When NbB₂ (niobium diboride) (P3̄m1) is calculated with DFT (PBEsol), the magnetic moment per formula unit is 0.00 μB. We ran r2SCAN meta-GGA on Li4MnTeO6 (C2) and found that its net moment is 0.00 μB/formula unit. When Bi₂NiTiO₆ (R3) is calculated with r²SCAN+U, the magnetic moment per formula unit is 0.00 μB. We ran HSE06 hybrid DFT on Ca₄TiSn₃O₁₂ (P1̄) and found that its net magnetic moment is 0.00 μB per formula unit. When KNi₂Se₂ (I4/mmm) is calculated with r²SCAN+rVV10, the magnetic moment is 2.31 μB/formula unit. We ran DFT (PBE) on GdYSc₂O₆ (Pmc2₁) and found that its magnetic moment is 0.00 μB per formula unit. When Rb₇Si₂O₇(NO₃) (R3) is calculated with r2SCAN meta-GGA, the magnetic moment is 0.00 μB/formula unit. When Pd₂As (P6̄2m) is calculated with r²SCAN+rVV10, the magnetic moment is 0.00 μB/formula unit. When Zr23TiO24N16 (Pmm2) is calculated with r²SCANh, the magnetic moment per formula unit is 0.00 μB. We ran r²SCAN+U on KPuO₂ (R3̄m) and found that its magnetic moment is 0.00 μB per formula unit. When Cs₃LiHf₄S₁₀ (Cm) is calculated with r²SCAN+rVV10, the M_tot per f.u. is 0.00 μB. We ran PBE+U on Cu₆NiO₄ (P2₁2₁2) (remark: another spin order may be lower) and found that its net moment is 2.00 μB/formula unit.